Simulation summary

[r²SCAN+U] A-site-ordered perovskite Cu₃Mn₄ThO₁₂: ε2 at 3 eV excluding the intraband (Drude) term = 3.4, ε2 at 5 eV excluding the intraband (Drude) term = 5.0
[r²SCAN+rVV10] Li3OsBr8 (C222): shortest Os–Br distance = 2.45 Å, shortest Li–Br distance = 2.47 Å
[DD-RSH-CAM] CdSb-type ZnAs, As vacancy (V_As) (remark: further charges may be stable): ε(+1/-1) − Ev = 0.49 eV, Ec − ε(+1/-1) = 0.37 eV, ε(-1/-2) − Ev = 0.55 eV, Ec − ε(-1/-2) = 0.31 eV, ε(-2/-3) − Ev = 0.58 eV, Ec − ε(-2/-3) = 0.28 eV
[DFT (r2SCAN)] Pd3Au2Sb2 (C2/m): mean Bader atomic volume of palladium = 16.4 Å3, mean Bader atomic volume of gold = 20.0 Å3, mean Bader atomic volume of antimony = 19.2 Å3
[DFT (r2SCAN)] BeAl2SiN4 (I-42m): ΔE(VB1–VB2) = 0.00 eV
[DFT (r2SCAN)] orthorhombic VCoB (Cmcm): DOS(EF) = 0.62 per eV per atom
[hybrid DFT (HSE06)] half-Heusler VFeSb: computed band gap = 0.00 eV
[DFT (r2SCAN)] tetragonal CaNiAlSi₂ (I4̄m2): mean atoms-in-molecules (AIM) charge on Ca = 1.35 e, mean atoms-in-molecules (AIM) charge on Ni = -0.50 e, mean atoms-in-molecules (AIM) charge on Al = 1.94 e, mean atoms-in-molecules (AIM) charge on Si = -1.39 e
[DFT (r2SCAN)] rhombohedral Lu₂OSeF₂ (R3̄m), in the La₂OSeF₂ lattice: wavenumber of the lowest-lying optical phonon at the Brillouin zone centre (negative if imaginary) = -66.33 cm-1
[DFT (r2SCAN)] orthorhombic RuB₄ (Pmmn): volume per atom = 8.1 Å^3/atom
[DFT (r2SCAN)] YPtGa2Al4 (P4/mmm): free-carrier plasma energy without interband screening = 4.43 eV, lowest bare plasma energy over all polarisations = 4.26 eV, lowest plasmon energy = 15.55 eV, opaque-surface solar absorptance α_sol = 42 %, T_vis of a 10 nm film = 21 %, hyperbolic bandwidth = 0.00 eV
[HSE06 + spin-orbit coupling] Mg4Te3Se (P-4m2), electrons: Seebeck coefficient at 600 K and a carrier concentration of 1e+18 cm⁻³ = -394 μV K⁻¹, Seebeck coefficient at 600 K and a carrier concentration of 1e+19 cm⁻³ = -205 μV K⁻¹, Seebeck coefficient at 600 K and a carrier concentration of 1e+20 cm⁻³ = -72 μV K⁻¹
[DFT (PBEsol)] B2 TiRu (remark: without LO-TO splitting): highest-frequency Γ mode without LO–TO splitting = 231 cm-1
[r²SCAN+rVV10] tetragonal ordered Ba₀.₇₅Sr₀.₂₅Br₂ (I4/mmm): occupation n_5p per Ba atom = 6.0, Ba 5p-band center vs. VBM (occupied states) = -11.14 eV, occupation n_4p per Br atom = 5.8, Br 4p-band center vs. VBM (occupied states) = -1.18 eV
[SevenNet-l3i5 (machine-learned potential)] tetragonal ZrNi₄S₄ (I4̄2m): volume per atom = 16.6 Å^3/atom
[DFT (r2SCAN)] Zr2Mn3Ru (P63/mmc): closest Mn–Mn contact distance = 2.54 Å, shortest Mn–Ru distance = 2.61 Å, shortest Zr–Ru distance = 3.01 Å